Simulation summary

Task: estimate the DFT (r2SCAN) result for orthorhombic Al<sub>5</sub>Ge<sub>4</sub>InRh<sub>2</sub>Y<sub>6</sub> in No. 38.
Answer: average distance d<sub>avg</sub> from In to the 6 nearest atoms 2.825 Å